| formula | space group | case | method | remark | result | measured |
|---|---|---|---|---|---|---|
| monoclinic Sc$_4$Zr$_2$Ga$_3$N$_3$ | No. 15 | - | r2SCAN | - | states at the Fermi level 0.37 per eV per atom | - |
| orthorhombic ordered Ta$_{0.5}$Nb$_{0.5}$Pd$_3$ | No. 25 | - | r2SCAN | - | unscreened plasma energy of free electrons 3.84 eV; least unscreened plasma energy over polarisations 3.16 eV; lowest plasmon 9.57 eV; sunlight absorbed by an opaque piece 44 %; daylight through a 10 nm film 15 %; width of hyperbolic range 0.00 eV | - |
| tetragonal Ba$_2$Mg$_3$Sb$_2$O$_2$ | No. 139 | in the unit cell of Ba$_2$Mn$_3$Sb$_2$O$_2$ | HSE06 | - | computed band gap 1.15 eV | - |
| trigonal SrScPt$_2$Ga$_2$ | No. 164 | - | HSE06 | doubtful: it includes the strain energy of another functional's geometry | formation energy -1.07 eV per atom | - |
| trigonal AgSbTeO$_6$ | No. 163 | - | r2SCAN | - | field gradient Vzz (Ag) -2.25 ×10²¹ V/m²; field gradient's asymmetry (Ag) 0.00; field gradient Vzz (Sb) 6.10 ×10²¹ V/m²; field gradient's asymmetry (Sb) 0.00; quadrupole coupling size (Sb) 80.1 MHz; highest NQR line (Sb) 24.0 MHz | - |
| α-GeSe | No. 62 | Al on the Ge site (Al$_\text{Ge}$) | DD-RSH-CAM | - | transition level above valence band (+1/0) 0.59 eV; transition level below conduction band (+1/0) 0.75 eV | - |
| monoclinic K$_2$MoI$_4$Cl$_2$ | No. 12 | - | HSE06 | - | sizes of the largest moments within atomic spheres (Mo) 1.41 μB | - |
| tetragonal InSe | No. 140 | - | r2SCAN+rVV10 | - | energy above hull 98 meV/atom; cohesive energy 3.23 eV/atom; density 5.88 g/cm³ | InSe (phase not stated): density = 5.55 g/cm³ |
| tetragonal Y$_{12}$ScIn$_3$ | No. 123 | - | r2SCAN | - | site moments (Sc) 0.27 μB | - |
| trigonal ScZrTaO$_6$ | No. 163 | - | PBEsol | - | elastic Debye temperature 537.8 K | - |
| monoclinic ZrPdSi$_3$ | No. 10 | - | r2SCAN | - | reflectance (450 nm) 51 %; reflectance (550 nm) 54 %; reflectance (633 nm) 55 %; reflectance (650 nm) 55 % | - |
| monoclinic CrRu$_2$ | No. 12 | - | LDA | - | computed band gap 0.00 eV | - |
| tetragonal CsGa$_3$ | No. 119 | at T = 300 K | r2SCAN | - | lattice thermal conductivity 1.6 W/(m K); isotopically pure lattice thermal conductivity 1.6 W/(m K); lattice thermal conductivity in 100 nm grains 1.1 W/(m K); lattice thermal diffusivity 1.0 mm²/s; isochoric heat capacity 1.54 MJ/(m³ K); heat capacity weighted anharmonic linewidth percent of frequency 2.0 | - |
| thortveitite (Sc$_2$Si$_2$O$_7$) | - | Al on the Si site (Al$_\text{Si}$), growth conditions giving the lowest defect formation energy | r2SCAN with HSE06 band edges | - | formation energy with Fermi level in mid gap 0.20 eV | - |
| orthorhombic Rb$_2$SnO$_2$ | No. 19 | - | r2SCAN | - | electron mass (along a) 0.96 m_e; electron mass (along b) 1.3 m_e; electron mass (along c) 5.4 m_e | - |
| film of TiO$_2$(101) (P4$_2$/mnm) on tetragonal MoO$_2$(100), which rearranged | - | - | r2SCAN+rVV10 | it rests on a soft mode; an idealized interface; this method failed its lab check | inverse interface capacitance with relaxed ions 1.3 m²/F; added equivalent oxide thickness with relaxed ions 0.5 Å | - |